Calculated properties

V2Pd (space group P4/nmm); WC (remark: doubtful: it includes the strain energy of another functional's geometry); E<sub>f</sub>: -0.2 eV atom⁻¹